Computed values

Formula	Symmetry	Functional	Result
rhombohedral K2SiTe3O12	R-3m, No. 166	DFT (r2SCAN)	average atomic basin volume of potassium from Bader analysis 21.2 Å3; average atomic basin volume of silicon from Bader analysis 2.5 Å3; average atomic basin volume of tellurium from Bader analysis 8.3 Å3; average atomic basin volume of oxygen from Bader analysis 14.0 Å3
Ti2TaAlC2	P63/mmc	DFT (r2SCAN)	average atomic basin volume of titanium from Bader analysis 10.1 Å3; average atomic basin volume of tantalum from Bader analysis 10.9 Å3; average atomic basin volume of aluminum from Bader analysis 22.4 Å3; average atomic basin volume of carbon from Bader analysis 12.1 Å3